Computed values

Crystal  Space group  System  Functional  Remark  Result
OsPa4Rh3  Pmm2, No. 25  -  r²SCAN  -  lightness (L*) 78; a* (CIELAB colour) 0.00; yellowness (b*) 1; metric chroma C*ab 1
P4Th3  I-43d, No. 220  -  r²SCAN  -  single-axis r.m.s. amplitude of vibration of P at 0 K 4.9 pm; single-axis r.m.s. amplitude of vibration of P at 300 K 7.7 pm; single-axis r.m.s. amplitude of vibration of Th at 0 K 2.9 pm; single-axis r.m.s. amplitude of vibration of Th at 300 K 6.9 pm
HfNbSn  I4/mmm  -  N12  -  lowest q = 0 optical phonon frequency ν_opt (minus sign if imaginary) 73.98 cm⁻¹
SrRh4As3  P4/mmm  -  r²SCAN  -  ΔEf -0.8 eV atom⁻¹
Bi3LaTe6  P21/m, No. 11  F(Te), site 2e at 0.97 0.25 0.11, in the growth that favours it most  r²SCAN+rVV10 with HSE06 band edges  -  ΔEf(q = +1) with the Fermi energy at the VBM 0.50 eV; ΔEf(q = -1) with the Fermi energy at the VBM 2.12 eV
α-quartz O2Si  P3221, No. 154  nearest-neighbor S(O)–V(O) pair  HSE06  S_O–v_O(+2) has rearranged away from the named sites; S_O–v_O(+2) may not be converged  metastable transition level ε(1+/2+) measured from the VBM 3.63 eV; metastable transition level ε(1+/2+) measured down from the CBM 4.15 eV
tetragonal BiIO  P4/nmm, No. 129  -  HSE06  the highest polar mode's  Γ-point TO mode frequency 471 cm⁻¹
Mo2PtSe8V  P2/m, No. 10  at 2 GPa  vdW-DF2  doubtful: the average over energy may be far from the value at the Fermi level itself, and can even change the other way  DOS within ~0.4 eV of EF 0.694 states/eV per atom
La2O7Zr2 pyrochlore  -  inner-shell 3d electrons of La atoms, reference: fcc lanthanum, in space group 225  r²SCAN  -  initial-state contribution to the binding energy shift -3.50 eV
AsCdCs  P63/mmc, No. 194  -  r²SCAN  -  atomic volume 35 Å³/atom
BrNTh  P4/nmm, No. 129  V(Br)  DD-RSH-CAM  further charges may be stable  transition level ε(0/1+) measured from the VBM 3.18 eV; transition level ε(0/1+) measured down from the CBM 0.97 eV; transition level ε(1-/0) measured from the VBM 3.86 eV; transition level ε(1-/0) measured down from the CBM 0.29 eV
As4MoTi3  P-3m1, No. 164  -  r²SCAN  -  electric field gradient Vzz at Mo -8.63 ×10²¹ V/m²; (Vxx − Vyy)/Vzz at the Mo site 0.04; Mo quadrupolar coupling magnitude 4.59 MHz; highest ν_NQR(Mo) 1.38 MHz
La2MnO6Zn  C2/m, No. 12  -  r²SCAN+U  -  Weiss temperature -13 K
sulvanite Cu3S4V  P-43m, No. 215  Cu–V exchange defect, charge: 0  r²SCAN  -  formation energy of a close antisite pair 2.85 eV
(01-11)-oriented Mg2P2Sr surface  P-3m1, No. 164  -  r²SCAN  -  surface ionization potential (IP) 3.9 eV
InAlPAs  Pmm2  +2% biaxial strain in the (001) plane  rSCAN  -  calculated Eg^dir 1.488 eV
ilmenite-type MnO3Sn  -  at 300 K  r²SCAN+U  -  wavenumber below which vibrational modes carry 50% of the heat current 62 cm⁻¹; wavenumber below which vibrational modes carry 90% of the heat current 167 cm⁻¹
AgSbSn2  R-3m, No. 166  -1.5% biaxial strain in the (0001) plane, other dimensions held  MACE-MPA-0 (machine-learned potential)  -  total energy per atom referenced to zero strain 3.295 meV/atom; mean in-plane stress (negative in compression) -1.363 GPa
Ca2RhZn3  R-3m, No. 166  -  PBEsol  without LO-TO splitting  ω_max(Γ) 218 cm⁻¹
Au2BaO8Sr4  I4/mmm, No. 139  V(Au)  r²SCAN with HSE06 band edges  -  transition level ε(2+/3+) measured from the VBM 0.21 eV; transition level ε(2+/3+) measured down from the CBM 2.81 eV; transition level ε(0/2+) measured from the VBM 1.06 eV; transition level ε(0/2+) measured down from the CBM 1.96 eV; transition level ε(1-/0) measured from the VBM 1.51 eV; transition level ε(1-/0) measured down from the CBM 1.50 eV
MnFeAl4  P4/mmm  -  r²SCAN  -  crystallographic density Dx 4.54 g/cm^3; energy relative to competing phases 35 meV/atom; cohesive energy per atom 3.93 eV atom⁻¹; total DOS at the Fermi energy 0.21 per eV per atom
InP3  R-3m, No. 166  positive charge carriers (holes)  HSE06 + SOC  -  Seebeck coefficient α for a doping density of 1e+18/cm³ at 300 K 6 μV K⁻¹; Seebeck coefficient α for a doping density of 1e+19/cm³ at 300 K 6 μV K⁻¹; Seebeck coefficient α for a doping density of 1e+20/cm³ at 300 K 8 μV K⁻¹; Seebeck coefficient α for a doping density of 1e+21/cm³ at 300 K 28 μV K⁻¹
GaZn5  Cmmm, No. 65  -  r²SCAN  -  unscreened plasma frequency 11.17 eV; root mean square (RMS) electron velocity on the Fermi surface 16.0 ×10⁵ m/s; product of resistivity and mean free path 6.43 ×10⁻¹⁶ Ω m²; minimum unscreened plasma frequency 10.89 eV; ωp,max 11.36 eV; product of resistivity and electron mean free path along the most favourable axis 6.21 ×10⁻¹⁶ Ω m²
Bi2O8TaY  Cmmm, No. 65  -  r²SCAN  -  atomic volume 14 Å³/atom